Simulation summary

Crystal	Symmetry	Method	Convex hull distance ΔE_hull [meV/atom]	Cohesive energy of the solid [eV/atom]	Density of states at the Fermi energy [per eV per atom]	Band-structure Sommerfeld coefficient γ_band [mJ/(mol K²)]	Volumetric mass density [g/cm3]	E_form (SOC) [eV/atom]
C3Hf2Zr2	C2/m	DFT (r2SCAN)	20	7.65	0.32	5.32	9.35	-0.946